Computed values

DFT-PBEsol gives corundum-type Ti2O3 (R-3c) a cell volume (hexagonal axes) of 305.2 Å³ and a number of formula units Z of 6. DFT (r2SCAN) predicts that CoPd6Zn5 (Immm) has a cell volume of 332.9 Å³, a number of atoms in the cell of 24 and a volume per atom of 13.87 Å³. EAM (force field) gives tetrataenite (NiFe) a cell volume of 20.64 Å³, a number of atoms in the cell of 2 and a volume per atom of 10.32 Å³. r2SCAN+rVV10 predicts that K2RuBr6 (I4/mmm) has a cell volume of 531.5 Å³ and a number of atoms in the cell of 18. SevenNet-l3i5 (machine-learned potential) gives K3RbCl4F4 (Amm2) a cell volume of 582.1 Å³ and a number of formula units Z of 2. DFT (r2SCAN) predicts that Mn3Pd2Au4 (P-1) has a cell volume of 291.2 Å³, a number of atoms in the cell of 18 and a volume per atom of 16.18 Å³. MACE-MPA-0 (machine-learned potential) gives Mg6Zn2S3O2SeTe2 (Pmm2) (remark: doubtful: it relaxed to a cell whose proportions differ from the given one's by over 8%) a cell volume of 353.1 Å³ and a number of atoms in the cell of 16. DFT (r2SCAN) gives γ-MoC (P-6m2) a cell volume of 20.75 Å³ and a number of formula units Z of 1. revTPSS predicts that LiAg2Cl3 (Fmmm) has a cell volume of 481.0 Å³ and a number of atoms in the cell of 24. r2SCAN+U+rVV10 predicts that NiCl2·4H2O (P21/c) has a cell volume (Z = 4) of 572.4 Å³. DFT (r2SCAN) gives Na3AgIn2 (Fd-3m) a cell volume of 2547 Å³ and a number of formula units Z of 16. HSE12 gives ordered CdS0.5Se0.5 (P-4m2) a cell volume (8 atoms) of 216.3 Å³. r2SCAN+U gives HgPu2F7 (P-1) a cell volume (Z = 1) of 193.4 Å³. r2SCAN+rVV10 gives Ti6NiPt (Pm-3) a cell volume of 121.8 Å³, a number of formula units Z of 1 and a volume per atom of 15.23 Å³. hybrid DFT (HSE06) gives Ba2TcH7 (Cm) a cell volume (Z = 2) of 283.6 Å³. HSEsol gives ordered In0.75Al0.25P (I-42m) a cell volume of 379.0 Å³, a number of atoms in the cell of 16 and a volume per atom of 23.69 Å³. PET-OMat-S (machine-learned potential) predicts that TiTaRuAl (P4mm) has a cell volume of 64.02 Å³, a number of atoms in the cell of 4 and a volume per atom of 16.00 Å³. hybrid DFT (HSE06) predicts that Nb3CuAu2Zn6 (Cmmm) has a cell volume (Z = 2) of 372.5 Å³ and a volume per atom of 15.52 Å³. DFT (r2SCAN) predicts that Co13Ni3 (Amm2) has a cell volume of 339.8 Å³ and a number of atoms in the cell of 32. MACE-MPA-0 (machine-learned potential) gives Rb2NiO2 (I4/mmm) a cell volume (Z = 2) of 237.5 Å³. r2SCAN+rVV10 gives NbSeF2 (P-1) a cell volume of 1468 Å³, a number of formula units Z of 20 and a volume per atom of 18.35 Å³. PET-MAD-S 1.6 (machine-learned potential) gives ZnCd2F2Br4 (Immm) a cell volume of 493.4 Å³ and a number of atoms in the cell of 18. r2SCAN0+SOC predicts that Ca2MgNBi (P4/mmm) has a cell volume (Z = 1) of 105.1 Å³. r2SCAN+U predicts that o-LiMnO2 has a cell volume (8 atoms) of 73.68 Å³ and a volume per atom of 9.210 Å³. DFT (r2SCAN) gives Cr2Pd8Cu (C2/m) a cell volume (Z = 2) of 318.8 Å³. vdW-DF-C09 gives Cu2PtNi (Pmmm) a cell volume (4 atoms) of 48.78 Å³. DFT (r2SCAN) gives PdPtCu2 (P4/mmm) a cell volume of 53.22 Å³ and a number of formula units Z of 1. DFT (r2SCAN) predicts that Be2Ge2AsP3 (C2) has a cell volume (16 atoms) of 288.8 Å³. SevenNet-0 (machine-learned potential) predicts that LuFeAl2O6 (R32) (remark: not the ground state) has a cell volume (hexagonal axes, Z = 3) of 292.5 Å³ and a volume per atom of 9.749 Å³. PET-MAD-S 1.6+D3(BJ) (machine-learned potential) predicts that NbRhSn (F-43m) has a cell volume of 231.4 Å³, a number of formula units Z of 4 and a volume per atom of 19.29 Å³. DFT (LDA) predicts that Pt5SbSi (P4/mmm) has a cell volume (7 atoms) of 110.1 Å³. DFT-PBEsol predicts that RbK4BH4 (I-4m2) has a cell volume (20 atoms) of 741.6 Å³.